Computed values

r²SCAN+rVV10 gives Pu₂Br₈F [C2/m] a magnetic moment of 7.00 μB/formula unit.
optB86b-vdW gives Ga₂GeSe₂ [P3m1] a magnetic moment per formula unit of 0.00 μB.
r²SCAN+rVV10 predicts that Ir2OsTe8 [P-1] has a net moment per formula unit of 0.00 μB.
DFT (PBEsol) gives KLaRu2O6 [C2/m] (remark: another spin order may be lower) a magnetic moment of 3.98 μB per formula unit.
DFT (r2SCAN) predicts that CoPt₂Cu₂ [P3̄m1] (remark: another spin order may be lower) has a total spin moment of 2.43 μB/formula unit.
DFT (r2SCAN) gives Y₂ScNi₂ [R3̄] a total spin moment of 0.00 μB/formula unit.
DFT (LDA) predicts that VMoSn₃Te₁₀ [Cm] (remark: doubtful: the smearing may have much effect on the result) has a net moment per formula unit of 0.50 μB.
DFT (PBEsol) gives YBaCuFeO₅ [P4mm] (remark: other calculations of this phase find no net moment) a magnetic moment of 4.37 μB per formula unit.
DFT (r2SCAN) gives Y₆CoSn₂ [Imm2] a net magnetic moment of 2.12 μB per formula unit.
hybrid DFT (HSE06) gives Mn2Pd3Au3 [Pmmm] (remark: another spin order may be lower) a total spin moment of 9.55 μB per formula unit.
DFT (r2SCAN) predicts that Sc₂Ag₃Sb₃ [R3c] has a net magnetic moment of 0.00 μB/formula unit.
DFT (PBEsol) predicts that Pd2PtNi9 [P4/mmm] has a magnetic moment of 7.11 μB/formula unit.
DFT (r2SCAN) predicts that Cr₃FeIr₁₂ [P4/mmm] has a total spin moment of 0.50 μB per formula unit.
DFT (PBEsol) gives Ca₃Cu₂FeO₆ [P4/mmm] (remark: another spin order may be lower) a magnetic moment of 3.20 μB per formula unit.
DFT (r2SCAN) predicts that Na3LiMo6Se8 [R-3] has a magnetic moment of 0.00 μB per formula unit.
RPBE gives D03 Fe₃Ge a net moment of 6.17 μB per formula unit.
DFT (r2SCAN) predicts that Sc₃C [R3̄m] has a total magnetic moment per formula unit of 0.00 μB.
DFT (PBEsol) gives Cu₂FeAlO₄ [P3̄1m] (remark: another spin order may be lower) a magnetic moment of 1.00 μB per formula unit.
DFT (LDA) predicts that K₂EuSiSe₅ [P2₁/c] (remark: in its own antiferromagnetic order) has a total magnetic moment per formula unit of 0.00 μB.
DFT (r2SCAN) gives lithium metaniobate [I4/m] a net moment of 0.00 μB per formula unit.
hybrid DFT (HSE06) gives strontium orthoplumbate [Cmce] a magnetic moment of 0.00 μB per formula unit.
DFT (r2SCAN) predicts that MnFeNi₂B₃ [Pnma] has a net moment of 4.56 μB per formula unit.
DFT (r2SCAN) predicts that BaAl₂Si₂ [Cmcm] has a net magnetic moment of 0.00 μB per formula unit.
r²SCAN+rVV10 gives Na3ScNp2Se6 [C2/m] a total spin moment of 8.00 μB per formula unit.